Calculated properties

1. Ag2Al2S3Te (space group C2), valence-band holes: HSE06 with spin–orbit coupling Seebeck coefficient at 600 K and a carrier concentration of 1e+18 cm⁻³ 782 μV K⁻¹, Seebeck coefficient at 600 K and a carrier concentration of 1e+19 cm⁻³ 584 μV K⁻¹, Seebeck coefficient at 600 K and a carrier concentration of 1e+20 cm⁻³ 386 μV K⁻¹, Seebeck coefficient at 600 K and a carrier concentration of 1e+21 cm⁻³ 188 μV K⁻¹
2. As3BiS6 (space group P21/m), electron carriers: HSE06 with spin–orbit coupling Seebeck coefficient at 600 K and a carrier concentration of 1e+18 cm⁻³ -566 μV K⁻¹, Seebeck coefficient at 600 K and a carrier concentration of 1e+19 cm⁻³ -368 μV K⁻¹, Seebeck coefficient at 600 K and a carrier concentration of 1e+20 cm⁻³ -175 μV K⁻¹, Seebeck coefficient at 600 K and a carrier concentration of 1e+21 cm⁻³ -57 μV K⁻¹